Calculations on YAl3N4 [Pm-3m] with HLE16 yield a harmonic average of the effective mass of holes over crystal directions of 0.453 m_0. Calculations on Fm-3m LiCl(100) on Pna21 MgSiN2(010) with r2SCAN+rVV10 with HSE06 band edges yield a valence band step from MgSiN2 to LiCl of -1.49 eV and a conduction band step from MgSiN2 to LiCl of 0.820 eV. With r2SCAN+U, we obtain for Ba3CrO5 [I4/mcm] a largest local spin moment inside an integration sphere of 1.49 Bohr magnetons. Calculations on IrRhCoCu [P3m1, #156] with DFT-r2SCAN yield a mean atomic volume of 13 Å^3/atom.